{"compound": "N₂H₈TiP₄O₁₃", "space_group": "P1̄", "method": "r2SCAN+rVV10", "average partial charge on nitrogen by Bader partitioning [e]": -1.17, "average partial charge on hydrogen by Bader partitioning [e]": 0.51, "average partial charge on titanium by Bader partitioning [e]": 2.46, "average partial charge on phosphorus by Bader partitioning [e]": 3.87, "average partial charge on oxygen by Bader partitioning [e]": -1.51}
{"compound": "MgNaBr₂Cl", "space_group": "Cmcm", "method": "r2SCAN", "average partial charge on sodium by Bader partitioning [e]": 0.90, "average partial charge on magnesium by Bader partitioning [e]": 1.73, "average partial charge on bromine by Bader partitioning [e]": -0.86, "average partial charge on chlorine by Bader partitioning [e]": -0.89}
{"compound": "AuNiLa₂", "space_group": "Pmn2₁", "method": "r2SCAN", "average partial charge on lanthanum by Bader partitioning [e]": 1.31, "average partial charge on nickel by Bader partitioning [e]": -1.12, "average partial charge on gold by Bader partitioning [e]": -1.50}
{"compound": "Al₁₂Ni₇Y₂", "space_group": "P6̄", "method": "r2SCAN", "average partial charge on yttrium by Bader partitioning [e]": 1.67, "average partial charge on nickel by Bader partitioning [e]": -2.88, "average partial charge on aluminum by Bader partitioning [e]": 1.40}
{"compound": "Y₅SiSe₄", "space_group": "I4/m", "method": "r2SCAN", "average partial charge on yttrium by Bader partitioning [e]": 1.72, "average partial charge on silicon by Bader partitioning [e]": -2.28, "average partial charge on selenium by Bader partitioning [e]": -1.58}
{"compound": "ScI3", "space_group": "R-3", "method": "r2SCAN+rVV10", "average partial charge on scandium by Bader partitioning [e]": 1.80, "average partial charge on iodine by Bader partitioning [e]": -0.60}
{"compound": "Rh₄NiY₅", "space_group": "P4/mmm", "method": "r2SCAN", "average partial charge on yttrium by Bader partitioning [e]": 1.59, "average partial charge on nickel by Bader partitioning [e]": -1.43, "average partial charge on rhodium by Bader partitioning [e]": -1.63}
{"compound": "SrC2", "space_group": "Immm", "method": "r2SCAN", "average partial charge on strontium by Bader partitioning [e]": 1.59, "average partial charge on carbon by Bader partitioning [e]": -0.80}
{"compound": "GdCoTeO6", "space_group": "P-31c", "method": "r2SCAN+U", "average partial charge on gadolinium by Bader partitioning [e]": 2.30, "average partial charge on cobalt by Bader partitioning [e]": 1.54, "average partial charge on tellurium by Bader partitioning [e]": 3.43, "average partial charge on oxygen by Bader partitioning [e]": -1.21}
{"compound": "Bi₂SrS₄", "space_group": "Cmcm", "method": "r2SCAN+rVV10", "average partial charge on strontium by Bader partitioning [e]": 1.56, "average partial charge on bismuth by Bader partitioning [e]": 1.40, "average partial charge on sulfur by Bader partitioning [e]": -1.09}
{"compound": "ThIrAl", "space_group": "P-62m", "method": "r2SCAN", "average partial charge on thorium by Bader partitioning [e]": 1.66, "average partial charge on iridium by Bader partitioning [e]": -2.97, "average partial charge on aluminum by Bader partitioning [e]": 1.31}
{"compound": "Eu₆AsO₁₂", "space_group": "R3̄", "method": "r2SCAN", "average partial charge on europium by Bader partitioning [e]": 2.08, "average partial charge on arsenic by Bader partitioning [e]": 2.80, "average partial charge on oxygen by Bader partitioning [e]": -1.27}